Computed values

* monoclinic HfO2 (P2_1/c), Li_{i}: HSE (remark: some electrons of Li_i(-1) may be the host's own) (-1/+1) transition level above the valence band 5.42 eV, (-1/+1) transition level below the conduction band 0.27 eV
* SrZnGa (Imm2): r²SCAN bulk elastic modulus 44 GPa
* trigonal AgScSe2 (0001) on a tetragonal SrWO4 (112) substrate: r2SCAN+rVV10 interface separation energy 0.55 J/m², shortest nearest-neighbour distance across the interface 2.25 angstrom, interface dipole Δ 0.03 eV
* CdAsO2Cl (P2_1/m), constrained to the CdSbO2Cl lattice: GGA-PBEsol lowest optical phonon frequency at Γ (imaginary shown as negative) -222.1 1/cm, mean high-frequency relative permittivity 4.484, n_avg (long-wavelength limit, mean over directions) 2.117
* Eu2Si2O7 (P2_1/c): r²SCAN VBM offset between the two spin channels 0.24 eV, CBM offset between the two spin channels 3.93 eV
* Ta3Mn2 (P4/mmm): r²SCAN Drude plasma energy ħΩ_p 4.21 eV, r.m.s. Fermi speed 5.48 ×10⁵ m/s, ρλ 15.8 ×10⁻¹⁶ Ω m², ħω_p,min 3.08 eV, maximum Drude plasma frequency 4.67 eV, resistivity × MFP along the best axis 13.0 ×10⁻¹⁶ Ω m²
* (NH4)2(N2H6)(SO4)2 (P-1): r2SCAN+rVV10 elastic stiffness constant C11 67.2 GPa, elastic stiffness constant C12 16.2 GPa, elastic stiffness constant C13 22.0 GPa, elastic stiffness constant C22 59.6 GPa, elastic stiffness constant C23 19.8 GPa, elastic stiffness constant C33 34.7 GPa
* Mn3Cr2Sb(PO4)6 (P1): r2SCAN+U largest sphere-integrated spin magnetisation 4.14 μ_B
* TiNb2Ge2 (P4/mbm): r²SCAN number of 4p electrons per germanium atom in filled states 2.9, germanium 4p band centre (filled states only, Fermi level at zero) -3.98 eV
* In5SnBi2 (Pbam), 119Sn Mössbauer spectroscopy: r2SCAN+rVV10 Sn IS vs. CaSnO3 or SnO2 2.93 mm/s, quadrupole splitting (QS) at the Sn site -0.37 mm/s, Vzz at the Sn nucleus 4.41 ×10²¹ V/m², quadrupole asymmetry parameter for tin 0.05
* K3YPu2O9 (C2): r2SCAN+U avg. Bader vol. (K) 18.2 Å³, avg. Bader vol. (Y) 12.6 Å³, avg. Bader vol. (Pu) 13.9 Å³, avg. Bader vol. (O) 15.3 Å³
* Ti4InGeC2 (P-6m2): r²SCAN resistivity × MFP, worst axis 30.9 ×10⁻¹⁶ Ω m²